Simulation summary

compound & symmetry & theory & minimum P–O interatomic distance [Å] & minimum Mn–O interatomic distance [Å] & minimum Li–O interatomic distance [Å] \\
\hline
monoclinic LiMn$_{2}$(PO$_{4}$)$_{2}$ & P2$_{1}$ & r2SCAN+U & 1.52 & 1.92 & 1.98 \\